Simulation summary

r2SCAN gives crystalline Ta₃Tc on top of a-HfO₂, with 2 interfacial O atoms per nm² (remark: a learned potential made the glass) a work function Φ of the detached electrode of 4.854 eV and an unrelaxed work of adhesion of 3.117 J/m2.

r2SCAN + spin-orbit coupling predicts that Ag₂CdSiTeSe₃ in Cm (remark: The undoped crystal's own electrons and holes change the coefficient by 10 μV/K or more up to 10¹⁸ per cm³ at 600 K and up to 10¹⁹ at 900 K, and the second set's often at heavier doping and lower temperature too. Those values, of which some even have their sign reversed, hang on the gap, and on giving electrons and holes the same relaxation time. r2SCAN usually makes a gap too narrow. HSE06 gives these bands a gap of 1.20 eV) has a thermopower S (undoped, T = 600 K) of -385 μV/K and a thermopower S (undoped, T = 900 K) of -256 μV/K.

r2SCAN gives Rh₄PdAl₅ intermetallic in P4/mmm (remark: metallic, and in good metals electrons carry most of the heat) a B/G ratio of 2.04, a longitudinal sound velocity vL of 6.46 km s⁻¹, a transverse acoustic velocity of 3.51 km s⁻¹, a Debye sound velocity vD of 3.92 km s⁻¹, a ΘD of 491 K and a minimum lattice thermal conductivity κ_min of 1.3 W/m·K.

r2SCAN shifted to the HSE06 gap predicts that Sr₂PoO₄ in Pbam has a n∞ of 2.16, an optical permittivity ε_opt of 4.67, an index of refraction at 589 nm of 2.25, a long-wavelength Δn of 0.105, a 589 nm birefringence of 0.116 and a direct-transition absorption onset at α = 1 × 10⁴ cm⁻¹ of 2.89 eV.

LDA gives Rh₂ZnAl intermetallic in Fm3̄m a min. optical phonon freq. at Γ (imag. as negative) of 205.2 cm^-1.

r2SCAN predicts that Ru₂PdAl₃ intermetallic in P4/mmm has a heat of formation of -0.84 eV atom⁻¹.

r2SCAN predicts that Ca₃Be₂(HPO₄)₂(PO₄)₂·4H₂O in P1̄ has an αe of 3.24, a polaron binding energy for electrons of 191 meV, an effective mass of the electron polaron of 1.0 mₑ, a valence-band Fröhlich constant of 19.0 and a mean LO phonon frequency ωLO of 56 meV.

HSE06 predicts that ZnHfTeO₆ in P3̄1c has a calculated band-gap energy of 4.12 eV.

r2SCAN gives NaTlMgF₆ (sodium thallium magnesium fluoride) in P4₂nm an effective mass of electrons of 0.75 mₑ.

r2SCAN gives MgHfPdAg in F-43m a 5d-projected local density of states at the Fermi level per eV per hafnium atom of 1.37, a 4d-projected local density of states at the Fermi level per eV per palladium atom of 0.22 and a 4d-projected local density of states at the Fermi level per eV per silver atom of 0.094.

r2SCAN+rVV10 gives amorphous Ta77La23 oxide (remark: a learned potential made the glass; this method failed its lab check; its conductivities tend to be low) an Allen-Feldman thermal conductivity at 300 K of 0.658 W/m·K and a coefficient of thermal diffusivity at 300 K of 0.300 mm²/s.

r2SCAN+U predicts that CrV5(PO4)6 in P1 has a hole effective mass mh* at 14° to the [011̄] axis of 16 mₑ.

r2SCAN+rVV10 gives C₆H₇O₃F in P1 a fluorine 2p occupation number per atom of 5.3 and a fluorine 2p band centre (filled states only, valence band top at zero) of -5.04 eV.

r2SCAN predicts that Ra₃Al₂Ge₂ (radium aluminum germanide) in Immm has an absorption cross section per unit volume of a small sphere in water from 400 to 700 nm of 13 μm²/μm³ and an absorption cross section per unit volume of a small sphere in water from 700 to 1350 nm of 4.3 μm²/μm³.

r2SCAN+rVV10 gives Ti(101̄1) on a LiBr(100) substrate (remark: this method failed a lab check: work of separation) a separation work of 0.689 J/m2.

r2SCAN+rVV10 gives Co(BrO₄)₂·6H₂O in P3̄m1 an average atomic basin volume of cobalt from Bader analysis of 9.1 Å³, an average atomic basin volume of hydrogen from Bader analysis of 1.9 Å³, an average atomic basin volume of bromine from Bader analysis of 9.5 Å³ and an average atomic basin volume of oxygen from Bader analysis of 16.4 Å³.

r2SCAN predicts that the (10-13) surface of Sc2Fe3Si in P63/mmc has a surface formation energy of 2.07 J/m2.

r2SCAN predicts that VWMo₃ intermetallic in Cmcm has a bandwidth of hyperbolic dispersion of 0.00 eV and a mean interband ε″ (800–2500 nm) of 36.

r2SCAN gives Y₆Ru₅Cu intermetallic in Cmmm a real part ε1 of the complex permittivity for 633 nm light of -2.9 and an optical dielectric constant (imaginary part, 633 nm) of 13.

r2SCAN gives HfTiAgAu intermetallic in P4mm an EFG asymmetry (Hf) of 0.00, a titanium electric field gradient (Vzz) of 1.99 ×10²¹ V/m² and an EFG asymmetry (Ti) of 0.00.

r2SCAN predicts that Sr₄Y₄Mn₂Fe₃Zr₃O₂₄ in P2₁/c has a B0 of 174 GPa.

r2SCAN predicts that LaSc₂Cu₆ intermetallic in P6/mmm has a lanthanum electric field gradient (Vzz) of 16.9 ×10²¹ V/m², an EFG asymmetry (La) of 0.00, a magnitude of the La quadrupole coupling constant of 84.1 MHz, a max. NQR freq. (La) of 18.0 MHz, a scandium electric field gradient (Vzz) of -1.90 ×10²¹ V/m² and an EFG asymmetry (Sc) of 0.00.

r2SCAN+rVV10 gives a neutral O vacancy in MoO3-II in P21/m (site 2e at 0.6 0.25 0.18, O-rich) a ΔM_tot of 0.0 Bohr magnetons.

r2SCAN+rVV10 gives Li₂BaThBr₈ (lithium barium thorium bromide) in P2/m a heat of formation of -1.94 eV atom⁻¹.

r2SCAN+rVV10 with HSE06 band edges predicts that P-3m1 MgCl2(0001) on P-3m1 MgO2H2(0001) has a VBO (MgCl₂ − MgO₂H₂) of -3.43 eV and a CBO (MgCl₂ − MgO₂H₂) of -2.97 eV.

r2SCAN gives Ta3Au4 in I4/mmm a real part ε1 of the complex permittivity for 633 nm light of 5.0 and an optical dielectric constant (imaginary part, 633 nm) of 20.

r2SCAN gives CeAu2Al2 in P4/nmm an Au–Al nearest-neighbor distance of 2.51 Å and a Ce–Au nearest-neighbor distance of 3.37 Å.

r2SCAN predicts that MnNiPtZn intermetallic in I4̄m2 has a B0 of 173 GPa.

r2SCAN gives Na₂WO₄ (sodium tungsten oxide) in Fd3̄m a B/G ratio of 1.78, a longitudinal sound velocity vL of 4.50 km s⁻¹, a transverse acoustic velocity of 2.55 km s⁻¹, a Debye sound velocity vD of 2.84 km s⁻¹, a ΘD of 356 K and a minimum lattice thermal conductivity κ_min of 0.95 W/m·K.

r2SCAN+rVV10 gives BaAc₂Pu₃Te₆ (barium actinium plutonium telluride) in C2/m a plutonium 5f occupation number per atom of 5.7, an occupied Pu 5f band center relative to the Fermi level of -0.76 eV, a tellurium 5s occupation number per atom of 1.6, an occupied Te 5s band center relative to the Fermi level of -12.07 eV, a tellurium 5p occupation number per atom of 4.4 and an occupied Te 5p band center relative to the Fermi level of -3.81 eV.

HSE06 predicts that the Ge–Hf complex (Ge_Al–Hf_Al) in alpha-Al₂O₃ (remark: some electrons of Ge_Al–Hf_Al(-4) may be the host's own; Ge_Al–Hf_Al(-4) may not be converged; the host may rearrange around Ge_Al–Hf_Al(-4); some electrons of Ge_Al(-3) may be the host's own) has an Eb (isolated defects minus complex) for Ge_Al (q = -3) + Hf_Al (q = -1) ⇌ (Ge_Al-Hf_Al) (q = -4) of 1.34 eV.

TM gives TiAu₂ intermetallic in I4/mmm (+2.4% shear strain between [100] and [001]) an electronic DOS in a window of about ±0.2 eV centered on the Fermi energy of 0.503 states/eV per atom, an average Fermi velocity of 2.669 10⁵ m/s, a degree of spin polarisation around EF of 41.56 %, a maximum local spin moment of 0.315 Bohr magnetons, a strain energy of 2.554 meV/atom and a σ_shear of 2.085 GPa.